Calculated properties

Crystal, Space group, System, Theory, Remark, Formation energy with Fermi level in mid gap [eV]
half-Heusler titanium cobalt antimonide, -, "Se_Sb, Δμ at the growth limit of lowest defect ΔH_f", r²SCAN with HSE06 band edges, further charges may be stable, 0.58
Mg2CdZn2Te5, I-4m2, "Nd on Cd's site, in the growth that favours it most", r²SCAN+rVV10 with HSE06 band edges, -, 1.53
wurtz-stannite Ag₂CdSiS₄, -, "Va_S, Wyckoff position 2a at (0, 0.39, 0.87), chemical potentials most favourable to the defect", r²SCAN with HSE06 band edges, -, 1.78
Ag2InGaO4, P-3m1, "In on Ag's site, in equilibrium with the phases into which the crystal would decompose", r²SCAN with HSE06 band edges, further charges may be stable, 2.82
DyAl₃C₃, "P6₃/mmc, #194", "Va_C, 4f position, fractional coordinates 1/3, 2/3, 0.09, growth conditions that best promote this defect", r²SCAN with HSE06 band edges, "further charges may be stable; By its imaginary polar vibration the perfect crystal would distort at 0 K, and these numbers are for the undistorted form", 0.18
SnTa₂O₆, "C2/c, #15", "Ta_Sn, Δμ at the growth limit of lowest defect ΔH_f", r²SCAN with HSE06 band edges, further charges may be stable, 2.92
ZnAlPSe, R3m, "Zn vacancy, in the growth that favours it most", r²SCAN with HSE06 band edges, further charges may be stable, 1.40
clinocervantite (antimony tetroxide), -, "Cl_O, Wyckoff position 8f (0.19, 0.45, 0.68), at the chemical potential limit most favorable to the defect", r²SCAN with HSE06 band edges, -, 2.09
LiCa₇Ge₃H₃, "Pnma, #62", "As_Ge, Wyckoff 4c, x = 0.39, y = 0.25, z = 0.42, in the chemical potential limit that most favors the defect", r²SCAN with HSE06 band edges, -, -0.16
ordered Hg₀.₂₅Cd₀.₇₅Te, "P4̄3m, #215", "Li_Cd, Δμ at the growth limit of lowest defect ΔH_f", r²SCAN+rVV10 with HSE06 band edges, -, 0.28
AcBi₃S₆, "P2₁/m, #11", "Eu_Bi, lattice site 2e (0.81, 0.25, 0.52), growth environment where the defect forms most readily", r²SCAN+rVV10 with HSE06 band edges, -, 0.34
Cu₂SiSe₃, "Cc, #9", "P_Si, Δμ at the growth limit of lowest defect ΔH_f", r²SCAN with HSE06 band edges, -, 1.64
indium phosphide, -, "K_In, Δμ at the growth limit of lowest defect ΔH_f", r²SCAN+rVV10 with HSE06 band edges, further charges may be stable, 3.47
Ba₂B₄Se₁₃, "P2₁/c, #14", "O_Se, lattice site 4e (0.09, 0.12, 0.49), growth environment where the defect forms most readily", r²SCAN with HSE06 band edges, further charges may be stable, 0.98
Ga₃O₃(PO₄), "R3m, #160", "Sm_Ga, Δμ at the growth limit of lowest defect ΔH_f", r²SCAN with HSE06 band edges, further charges may be stable, 2.80
magnesium silver antimonide, "I4̄c2, #120", "Hᵢ, Δμ at the growth limit of lowest defect ΔH_f", r²SCAN with HSE06 band edges, further charges may be stable, 1.74